GGA-PBEsol predicts that Pu4BiP3 (Pm-3m) has a C44 of 25.21 GPa, a largest on-site spin moment of 4.686 Bohr magnetons, a Poisson's ratio (Voigt–Reuss–Hill average) of 0.258, a longitudinal wave velocity of the polycrystalline aggregate of 3.635 km s⁻¹, a transverse sound velocity v_t of the polycrystalline aggregate of 2.076 km s⁻¹ and a Θ_D (elastic) of 237.0 K.
r2SCAN+SOC gives LaAsTe (Pnma) (remark: The undoped crystal's own electrons and holes change the coefficient by 10 μV/K or more up to 10¹⁸ per cm³ at 300 K, up to 10¹⁹ at 600 K and up to 10²⁰ at 900 K, and the second set's often at heavier doping and lower temperature too. Those values hang on the gap, and on giving electrons and holes the same relaxation time. r2SCAN usually makes a gap too narrow. HSE06 gives these bands a gap of 0.39 eV) a n_i at 300 K of 2.2e+17 cm^-3, a n_i at 600 K of 5.6e+18 cm^-3 and a n_i at 900 K of 2.4e+19 cm^-3.